DFT results

Compound	Symmetry	Functional	Remark	Result
tetragonal Cu4La4O4SeS3	No. 99	r2SCAN	signs depend on the cell's orientation	nonlinear optical coefficient d31 -0.53 pm/V; nonlinear optical coefficient d33 -0.29 pm/V
Zn4TeSe3	R3m	r2SCAN	signs depend on the cell's orientation	nonlinear optical coefficient d33 35.6 pm/V; nonlinear optical coefficient d22 22.9 pm/V; nonlinear optical coefficient d31 -14.8 pm/V
rhombohedral SnY2CaO6	No. 146	r2SCAN	signs depend on the cell's orientation	nonlinear optical coefficient d11 0.79 pm/V; nonlinear optical coefficient d22 -0.60 pm/V; nonlinear optical coefficient d33 -0.46 pm/V; nonlinear optical coefficient d31 0.34 pm/V
tetragonal silicon(IV) selenide	No. 122	r2SCAN	signs depend on the cell's orientation	nonlinear optical coefficient d14 23.6 pm/V
MgGaAlTe3Se	P1	r2SCAN	signs depend on the cell's orientation	nonlinear optical coefficient d14 41.8 pm/V; nonlinear optical coefficient d13 8.92 pm/V; nonlinear optical coefficient d31 -8.47 pm/V; nonlinear optical coefficient d32 7.00 pm/V; nonlinear optical coefficient d22 6.96 pm/V; nonlinear optical coefficient d11 6.24 pm/V
Ge4TeSe3	Pmn21	r2SCAN	signs depend on the cell's orientation	nonlinear optical coefficient d33 1299 pm/V; nonlinear optical coefficient d31 -561 pm/V; nonlinear optical coefficient d32 -12.3 pm/V
tetragonal MoCu2Se4	No. 121	r2SCAN	signs depend on the cell's orientation	nonlinear optical coefficient d14 72.3 pm/V
monoclinic ZrLaF7	No. 4	r2SCAN	signs depend on the cell's orientation	nonlinear optical coefficient d22 -0.12 pm/V; nonlinear optical coefficient d14 0.05 pm/V; nonlinear optical coefficient d16 0.05 pm/V; nonlinear optical coefficient d23 0.02 pm/V
α-FASI	No. 38	r2SCAN	signs depend on the cell's orientation	nonlinear optical coefficient d31 66.6 pm/V; nonlinear optical coefficient d32 55.4 pm/V; nonlinear optical coefficient d33 34.3 pm/V
Zr2TiNi4Sb4	I-42m	r2SCAN	signs depend on the cell's orientation	nonlinear optical coefficient d14 -109 pm/V
tetragonal WZn2SrN4	No. 121	r2SCAN	signs depend on the cell's orientation	nonlinear optical coefficient d14 -22.9 pm/V
orthorhombic GaCuSeS	No. 24	r2SCAN	signs depend on the cell's orientation	nonlinear optical coefficient d14 32.5 pm/V
SrInAlF6	P312	r2SCAN	signs depend on the cell's orientation	nonlinear optical coefficient d22 1.26 pm/V
KDP-type monoammonium arsenate	-	r2SCAN	signs depend on the cell's orientation	nonlinear optical coefficient d14 0.70 pm/V
monoclinic diindium trisulfide	No. 8	r2SCAN	signs depend on the cell's orientation	nonlinear optical coefficient d13 -17.0 pm/V; nonlinear optical coefficient d33 -10.8 pm/V; nonlinear optical coefficient d32 -7.38 pm/V; nonlinear optical coefficient d11 5.02 pm/V; nonlinear optical coefficient d31 3.80 pm/V; nonlinear optical coefficient d12 -0.19 pm/V
orthorhombic germanium(IV) oxide	No. 33	r2SCAN	signs depend on the cell's orientation	nonlinear optical coefficient d33 2.09 pm/V; nonlinear optical coefficient d32 -1.07 pm/V; nonlinear optical coefficient d31 -0.87 pm/V